Within HSE06+SOC, n-type conduction in BaGa₂O₄ (Ama2) is found to have a peak thermoelectric power factor per relaxation time at 600 K of 7.1 ×10¹⁰ W/(m K² s) and a peak thermoelectric power factor per relaxation time at 900 K of 13 ×10¹⁰ W/(m K² s).